Computed values

We ran HSE06 + SOC on hole carriers in GeTa2O6 [Cc] and found that its thermoelectric power (TEP) at 300 K with doping of 1e+18 per cubic centimetre is 638 μV/K, its thermoelectric power (TEP) at 300 K with doping of 1e+19 per cubic centimetre is 439 μV/K, its thermoelectric power (TEP) at 300 K with doping of 1e+20 per cubic centimetre is 243 μV/K and its thermoelectric power (TEP) at 300 K with doping of 1e+21 per cubic centimetre is 74 μV/K.
When hole carriers in KAl2(PO4)2F·4H2O [Pba2] is calculated with r2SCAN + SOC (remark: The holes are so heavy that they may hop rather than move in bands, which the calculation assumes), the thermoelectric power (TEP) at 300 K with doping of 1e+18 per cubic centimetre is 808 μV/K, the thermoelectric power (TEP) at 300 K with doping of 1e+19 per cubic centimetre is 609 μV/K, the thermoelectric power (TEP) at 300 K with doping of 1e+20 per cubic centimetre is 410 μV/K and the thermoelectric power (TEP) at 300 K with doping of 1e+21 per cubic centimetre is 208 μV/K.
We ran HSE06 + SOC on hole carriers in Mg3MoN4 [C2/m] and found that its thermoelectric power (TEP) at 300 K with doping of 1e+18 per cubic centimetre is 493 μV/K, its thermoelectric power (TEP) at 300 K with doping of 1e+19 per cubic centimetre is 298 μV/K, its thermoelectric power (TEP) at 300 K with doping of 1e+20 per cubic centimetre is 124 μV/K and its thermoelectric power (TEP) at 300 K with doping of 1e+21 per cubic centimetre is 34 μV/K.
We ran HSE06 + SOC on hole carriers in CaAl2O(BO3)2 [R-3c] (remark: The holes are so heavy that they may hop rather than move in bands, which the calculation assumes) and found that its thermoelectric power (TEP) at 300 K with doping of 1e+18 per cubic centimetre is 788 μV/K, its thermoelectric power (TEP) at 300 K with doping of 1e+19 per cubic centimetre is 590 μV/K, its thermoelectric power (TEP) at 300 K with doping of 1e+20 per cubic centimetre is 392 μV/K and its thermoelectric power (TEP) at 300 K with doping of 1e+21 per cubic centimetre is 200 μV/K.
We ran r2SCAN + SOC on negative charge carriers (e⁻) in NH4Ge3O4(BO4) [P-1] and found that its thermoelectric power (TEP) at 300 K with doping of 1e+18 per cubic centimetre is -403 μV/K, its thermoelectric power (TEP) at 300 K with doping of 1e+19 per cubic centimetre is -212 μV/K and its thermoelectric power (TEP) at 300 K with doping of 1e+20 per cubic centimetre is -68 μV/K.
We ran r2SCAN + SOC on hole carriers in CdGa4Sb4Se [R3m] (remark: The undoped crystal's own electrons and holes change the coefficient by 10 μV/K or more up to 10¹⁸ per cm³ at 600 K and up to 10¹⁹ at 900 K, and the second set's often at heavier doping and lower temperature too. Those values, of which some even have their sign reversed, hang on the gap, and on giving electrons and holes the same relaxation time. r2SCAN usually makes a gap too narrow. HSE06 gives these bands a gap of 0.60 eV) and found that its thermoelectric power (TEP) at 300 K with doping of 1e+18 per cubic centimetre is 299 μV/K, its thermoelectric power (TEP) at 300 K with doping of 1e+19 per cubic centimetre is 123 μV/K and its thermoelectric power (TEP) at 300 K with doping of 1e+20 per cubic centimetre is 46 μV/K.
When electrons in NaDyS2 [R-3m] is calculated with r2SCAN + SOC, the thermoelectric power (TEP) at 300 K with doping of 1e+18 per cubic centimetre is -534 μV/K, the thermoelectric power (TEP) at 300 K with doping of 1e+19 per cubic centimetre is -337 μV/K, the thermoelectric power (TEP) at 300 K with doping of 1e+20 per cubic centimetre is -155 μV/K and the thermoelectric power (TEP) at 300 K with doping of 1e+21 per cubic centimetre is -43 μV/K.